Computed values

hafnium aluminum gallium nitride Hf<sub>6</sub>AlGa<sub>2</sub>N<sub>3</sub> [C2/m]
functional: DFT (PBEsol)
calculated band gap: 0.00 eV

zinc beryllium oxide Zn<sub>2</sub>BeO<sub>3</sub> [Imm2]
functional: HSE06 hybrid DFT
calculated band gap: 3.58 eV

Ba3GaSn3 [C2/m]
functional: HSE06 hybrid DFT
calculated band gap: 0.00 eV

C<sub>11</sub>H<sub>21</sub>AlO<sub>6</sub> [P-1]
functional: HSE06 hybrid DFT
calculated band gap: 5.11 eV

Zn<sub>2</sub>PCl [I-42d]
functional: HSE06 hybrid DFT
calculated band gap: 2.95 eV

mercury indium gallium sulfide HgInGaS<sub>4</sub> [P2], 2/2 SL
functional: DFT-LDA
calculated band gap: 1.21 eV
measured: HgInGaS4 (phase not stated): band gap = 2.3 eV (hexagonal)

AlAsO<sub>4</sub> [Cmcm], with the lattice vectors of AlPO<sub>4</sub>
functional: HSE06 hybrid DFT
calculated band gap: 5.52 eV

Y<sub>2</sub>Hf<sub>2</sub>O<sub>7</sub> pyrochlore
functional: evGW0
calculated band gap: 5.63 eV